Computed values

When the Mg interstitial (Mg_i) in rhombohedral Zn4SeS3 in R3m, No. 160 is calculated with r2SCAN, against HSE06's band edges, the depth of the donor charge transition level from the CBM is 0.66 eV and the depth ΔE of the deepest defect level from the closer of Ec and Ev is 0.66 eV.